delafossite CoPdO2 by rev-vdW-DF2 => conventional cell volume (hexagonal axes) 124.1 Å³, number of atoms in the cell 12